Computed values

K6H2ClF3 (C2/m)
functional: HSE06 hybrid DFT
calculated Eg: 4.84 eV

β-cesium lead tribromide, (001) biaxial strain, ε∥ = +2.4%, ε⊥ = 0
functional: BEEF-vdW
remark: doubtful: the result may have an error that comes from the set-up or the analysis
CBM effective mass: 0.29 m0

CdGeAsP (010) (No. 9), CdAs-terminated, with Ge beneath, from the bulk band edges
functional: HSE06 hybrid DFT
E_vac − E_CBM: 4.27 eV

CaNiSb2 (No. 122)
functional: HSE06+D3
calculated Eg: 0.00 eV

scandium(III) hydroxide (Sc(OH)3) (No. 148), (02-21)-oriented surface
functional: r2SCAN meta-GGA
remark: may be polar
surface energy γ: 1.62 J/m²

Sr2Al3Ge (No. 187)
functional: r2SCAN meta-GGA
D_calc: 3.38 g/cm³
formation energy ΔEcp relative to the most competing phases: 56 meV per atom
cohesive energy: 3.44 eV atom⁻¹
density of states at the Fermi level: 0.43 per eV per atom

sodium yttrium double carbonate (NaY(CO3)2) (No. 15)
functional: r2SCAN+SOC
r2SCAN+SOC band gap: 4.78 eV

Hf2InB2 (No. 65)
functional: r2SCAN meta-GGA
unscreened Drude plasma frequency ħω_p: 4.41 eV
lowest bare plasma energy over all polarisations: 4.18 eV
first (lowest) plasmon energy: 18.19 eV
solar absorptance at zero transmittance: 48 %
VLT (10 nm film): 20 %
hyperbolic bandwidth: 0.00 eV

Cr6Rh5Ir (No. 71), 193Ir Mössbauer spectrum
functional: r2SCAN meta-GGA
isomer shift (IS) at the Ir site relative to Ir metal: 1.30 mm/s

Nb6CP2 (No. 12)
functional: r2SCAN meta-GGA
⟨ε2^inter⟩ (800–2500 nm): 43

Gd2MoO6 (C2/c)
functional: Boltzmann equation in r2SCAN+U
remark: without scattering by spins
lattice thermal conductivity anisotropy κ_max/κ_min at 300 K (r2SCAN+U, BTE): 1.41
lattice thermal conductivity along the least conductive direction at 300 K (BTE, r2SCAN+U): 2.33 W/mK
κl,avg at T = 300 K from r²SCAN+U: 2.70 W/mK

Sr3CaMg4 (P4/mmm)
functional: r2SCAN meta-GGA
atomic volume: 35.5 Å^3/atom